Simulation summary

Crystal  Symmetry  Method  Result
La5Cu2Au5  C2/m, monoclinic  DFT (r2SCAN)  shortest Cu–Au bond length 2.59 angstrom; shortest Au–Au distance 3.03 angstrom; shortest La–Cu bond length 3.08 angstrom; shortest La–Au bond length 3.10 angstrom
Ba2Sr2As2O  I4/mmm, tetragonal  r2SCAN+rVV10  K/μ 1.56; P-wave velocity VP 4.27 km s⁻¹; shear wave velocity 2.51 km s⁻¹; Debye velocity 2.78 km s⁻¹; ΘD 268 K; minimum lattice thermal conductivity κ_min 0.54 W/(m·K)